DFT results

- CoRuSbTe3 in P2_1, (001) facet, slab: large: r2SCAN adsorption energy of OH by r2SCAN 0.16 eV, adsorption energy of OOH by r2SCAN 3.40 eV, adsorption energy of OH less that of OOH by r2SCAN -3.24 eV